GGA-PBEsol gives PtAlGe (F-43m) a density of 9.44 g/cm³ and a states at Fermi level of 0.34 per eV per atom.